Calculated properties

With r2SCAN meta-GGA, we obtain for LaPd₆Au₆ (Immm) an E_above_hull of 38 meV per atom, a cohesive energy Ec of 4.11 eV atom⁻¹, a density of states at the Fermi level of 0.44 per eV per atom, a γ_bare of 13.5 mJ/(mol K²), a ρ of 14.02 g/cm³ and a heat of formation with spin-orbit effects included of -0.336 eV atom⁻¹.
With r2SCAN meta-GGA, we obtain for ScMo₂Al₄ (I4/mmm) an E_above_hull of 7 meV per atom, a cohesive energy Ec of 4.64 eV atom⁻¹, a density of states at the Fermi level of 0.44 per eV per atom, a γ_bare of 7.21 mJ/(mol K²) and a ρ of 4.96 g/cm³.
Calculations on CaHfPd2 (P4/mmm) with r2SCAN meta-GGA yield an E_above_hull of 0.0 meV per atom, a cohesive energy Ec of 4.87 eV atom⁻¹, a density of states at the Fermi level of 0.57 per eV per atom, a γ_bare of 5.32 mJ/(mol K²), a ρ of 8.85 g/cm³ and a heat of formation with spin-orbit effects included of -0.706 eV atom⁻¹.
Calculations on Cr4Rh5Ir4 (I4/m) with r2SCAN meta-GGA yield an E_above_hull of 43 meV per atom, a cohesive energy Ec of 5.51 eV atom⁻¹, a density of states at the Fermi level of 0.86 per eV per atom, a γ_bare of 26.4 mJ/(mol K²), a ρ of 13.93 g/cm³ and a heat of formation with spin-orbit effects included of -0.162 eV atom⁻¹.
With r2SCAN meta-GGA, we obtain for Li2ZrSnSe4 (P2/m) an E_above_hull of 55 meV per atom, a cohesive energy Ec of 3.99 eV atom⁻¹, a density of states at the Fermi level of 0.11 per eV per atom, a γ_bare of 2.08 mJ/(mol K²), a ρ of 4.99 g/cm³ and a heat of formation with spin-orbit effects included of -1.211 eV atom⁻¹.
With r2SCAN meta-GGA, we obtain for Co2PdPt6 (C2/m) an E_above_hull of 39 meV per atom, a cohesive energy Ec of 5.38 eV atom⁻¹, a density of states at the Fermi level of 0.90 per eV per atom, a γ_bare of 19.08 mJ/(mol K²), a ρ of 17.73 g/cm³ and a heat of formation with spin-orbit effects included of -0.077 eV atom⁻¹.
Calculations on Ti2Rh3In2 (R-3m) with r2SCAN meta-GGA yield an E_above_hull of 0.0 meV per atom, a cohesive energy Ec of 5.09 eV atom⁻¹, a density of states at the Fermi level of 0.37 per eV per atom, a γ_bare of 6.09 mJ/(mol K²) and a ρ of 8.80 g/cm³.
Calculations on Ag₃Au (I4/mmm) with r2SCAN meta-GGA yield an E_above_hull of 0.0 meV per atom, a cohesive energy Ec of 3.07 eV atom⁻¹, a density of states at the Fermi level of 0.25 per eV per atom, a γ_bare of 2.36 mJ/(mol K²), a ρ of 12.47 g/cm³ and a heat of formation with spin-orbit effects included of -0.056 eV atom⁻¹.
With r2SCAN meta-GGA, we obtain for CrThN₂ (P4/mmm) an E_above_hull of 51 meV per atom, a cohesive energy Ec of 6.12 eV atom⁻¹, a density of states at the Fermi level of 0.55 per eV per atom, a γ_bare of 5.16 mJ/(mol K²), a ρ of 9.84 g/cm³ and a heat of formation with spin-orbit effects included of -1.369 eV atom⁻¹.
Calculations on Sc₄RuGa₃ (P4/mmm) with r2SCAN meta-GGA yield an E_above_hull of 11 meV per atom, a cohesive energy Ec of 4.55 eV atom⁻¹, a density of states at the Fermi level of 0.35 per eV per atom, a γ_bare of 6.64 mJ/(mol K²) and a ρ of 5.62 g/cm³.
Calculations on NbMoRhPt (Pmmm) with r2SCAN meta-GGA yield an E_above_hull of 35 meV per atom, a cohesive energy Ec of 6.27 eV atom⁻¹, a density of states at the Fermi level of 0.48 per eV per atom, a γ_bare of 4.52 mJ/(mol K²), a ρ of 13.2 g/cm³ and a heat of formation with spin-orbit effects included of -0.469 eV atom⁻¹.
Calculations on Sc₃Co₂RuSn₃ (P6̄2m) with r2SCAN meta-GGA yield an E_above_hull of 63 meV per atom, a cohesive energy Ec of 4.65 eV atom⁻¹, a density of states at the Fermi level of 0.57 per eV per atom, a γ_bare of 11.97 mJ/(mol K²), a ρ of 7.27 g/cm³ and a heat of formation with spin-orbit effects included of -0.473 eV atom⁻¹.
With r2SCAN meta-GGA, we obtain for CaScPd2Al4 (Amm2) an E_above_hull of 31 meV per atom, a cohesive energy Ec of 4.31 eV atom⁻¹, a density of states at the Fermi level of 0.50 per eV per atom, a γ_bare of 9.44 mJ/(mol K²) and a ρ of 4.60 g/cm³.
With r2SCAN meta-GGA, we obtain for ZrNi₂In₅ (I4/mmm) an E_above_hull of 73 meV per atom, a cohesive energy Ec of 3.61 eV atom⁻¹, a density of states at the Fermi level of 0.39 per eV per atom, a γ_bare of 7.28 mJ/(mol K²) and a ρ of 8.69 g/cm³.
With r2SCAN meta-GGA, we obtain for Li4Au5 (I4/mmm) an E_above_hull of 17 meV per atom, a cohesive energy Ec of 3.09 eV atom⁻¹, a density of states at the Fermi level of 0.18 per eV per atom, a γ_bare of 3.87 mJ/(mol K²), a ρ of 11.89 g/cm³ and a heat of formation with spin-orbit effects included of -0.488 eV atom⁻¹.
With r2SCAN meta-GGA, we obtain for MgZrIn₂ (I4/mmm) an E_above_hull of 97 meV per atom, a cohesive energy Ec of 3.33 eV atom⁻¹, a density of states at the Fermi level of 0.49 per eV per atom, a γ_bare of 4.60 mJ/(mol K²) and a ρ of 6.50 g/cm³.
Calculations on Sc₅Bi₂As (Pnma) with r2SCAN meta-GGA yield an E_above_hull of 0.0 meV per atom, a cohesive energy Ec of 4.36 eV atom⁻¹, a density of states at the Fermi level of 0.72 per eV per atom, a γ_bare of 13.52 mJ/(mol K²), a ρ of 6.50 g/cm³ and a heat of formation with spin-orbit effects included of -0.893 eV atom⁻¹.
With r2SCAN meta-GGA, we obtain for CaYZn₂Al₂ (P3̄m1) an E_above_hull of 24 meV per atom, a cohesive energy Ec of 3.15 eV atom⁻¹, a density of states at the Fermi level of 0.40 per eV per atom, a γ_bare of 5.70 mJ/(mol K²) and a ρ of 4.04 g/cm³.
With r2SCAN meta-GGA, we obtain for ScPtAl4Ge2 (R-3m) an E_above_hull of 0.0 meV per atom, a cohesive energy Ec of 4.65 eV atom⁻¹, a density of states at the Fermi level of 0.21 per eV per atom, a γ_bare of 3.92 mJ/(mol K²), a ρ of 5.52 g/cm³ and a heat of formation with spin-orbit effects included of -0.672 eV atom⁻¹.
Calculations on Ca₂Co₃Ir₂B₄ (Fmmm) with r2SCAN meta-GGA yield an E_above_hull of 90 meV per atom, a cohesive energy Ec of 5.64 eV atom⁻¹, a density of states at the Fermi level of 0.50 per eV per atom, a γ_bare of 13.0 mJ/(mol K²), a ρ of 8.51 g/cm³ and a heat of formation with spin-orbit effects included of -0.416 eV atom⁻¹.
With r2SCAN meta-GGA, we obtain for ScFe₄P₂ (P4₂/mnm) an E_above_hull of 19 meV per atom, a cohesive energy Ec of 4.82 eV atom⁻¹, a density of states at the Fermi level of 0.62 per eV per atom, a γ_bare of 10.29 mJ/(mol K²) and a ρ of 6.00 g/cm³.
Calculations on Zr3Cu4Sn4 (I-42m) with r2SCAN meta-GGA yield an E_above_hull of 39 meV per atom, a cohesive energy Ec of 4.47 eV atom⁻¹, a density of states at the Fermi level of 0.03 per eV per atom, a γ_bare of 0.8 mJ/(mol K²), a ρ of 7.16 g/cm³ and a heat of formation with spin-orbit effects included of -0.317 eV atom⁻¹.
With r2SCAN meta-GGA, we obtain for YRhZnSi₂ (I4̄m2) an E_above_hull of 13 meV per atom, a cohesive energy Ec of 4.90 eV atom⁻¹, a density of states at the Fermi level of 0.35 per eV per atom, a γ_bare of 4.20 mJ/(mol K²) and a ρ of 6.35 g/cm³.
With r2SCAN meta-GGA, we obtain for Ba₃CuSi₂ (Pnma) an E_above_hull of 100 meV per atom, a cohesive energy Ec of 3.54 eV atom⁻¹, a density of states at the Fermi level of 0.57 per eV per atom, a γ_bare of 8.10 mJ/(mol K²) and a ρ of 4.51 g/cm³.
With r2SCAN meta-GGA, we obtain for Y3Fe13B2 (P6/mmm) an E_above_hull of 28 meV per atom, a cohesive energy Ec of 4.85 eV atom⁻¹, a density of states at the Fermi level of 0.41 per eV per atom, a γ_bare of 17.6 mJ/(mol K²) and a ρ of 6.83 g/cm³.
Calculations on Nb2Ni3Rh3 (Pmmm) with r2SCAN meta-GGA yield an E_above_hull of 9 meV per atom, a cohesive energy Ec of 5.82 eV atom⁻¹, a density of states at the Fermi level of 0.50 per eV per atom, a γ_bare of 9.52 mJ/(mol K²) and a ρ of 10.45 g/cm³.
With r2SCAN meta-GGA, we obtain for La₂AgAu (Pmc2₁) an E_above_hull of 0.0 meV per atom, a cohesive energy Ec of 4.12 eV atom⁻¹, a density of states at the Fermi level of 0.62 per eV per atom, a γ_bare of 5.80 mJ/(mol K²), a ρ of 8.61 g/cm³ and a heat of formation with spin-orbit effects included of -0.602 eV atom⁻¹.
With r2SCAN meta-GGA, we obtain for Ti₄V₄Mo₃ (C2/m) an E_above_hull of 44 meV per atom, a cohesive energy Ec of 4.98 eV atom⁻¹, a density of states at the Fermi level of 1.07 per eV per atom, a γ_bare of 27.6 mJ/(mol K²) and a ρ of 6.74 g/cm³.
With r2SCAN+rVV10, we obtain for PdPt₂Bi₄ (C2/m) an E_above_hull of 16 meV per atom, a cohesive energy Ec of 4.11 eV atom⁻¹, a density of states at the Fermi level of 0.47 per eV per atom, a γ_bare of 7.77 mJ/(mol K²), a ρ of 12.91 g/cm³ and a heat of formation with spin-orbit effects included of -0.191 eV atom⁻¹.
Calculations on Ca₂ZnAl (Amm2) with r2SCAN meta-GGA yield an E_above_hull of 43 meV per atom, a cohesive energy Ec of 2.55 eV atom⁻¹, a density of states at the Fermi level of 0.58 per eV per atom, a γ_bare of 5.44 mJ/(mol K²) and a ρ of 2.68 g/cm³.
Calculations on Ag₆Au₅ (C2/m) with r2SCAN meta-GGA yield an E_above_hull of 58 meV per atom, a cohesive energy Ec of 3.14 eV atom⁻¹, a density of states at the Fermi level of 0.26 per eV per atom, a γ_bare of 6.7 mJ/(mol K²), a ρ of 13.64 g/cm³ and a heat of formation with spin-orbit effects included of -0.016 eV atom⁻¹.
Calculations on tantalum(IV) telluride (TaTe2) (P6̄m2) with r2SCAN+rVV10 yield an E_above_hull of 24 meV per atom, a density of states at the Fermi level of 0.47 per eV per atom, a γ_bare of 3.33 mJ/(mol K²), a ρ of 8.75 g/cm³ and a heat of formation with spin-orbit effects included of -0.399 eV atom⁻¹. Experiment gives TaTe2 (phase not stated) a density of 9.4 g/cm³ (monoclinic).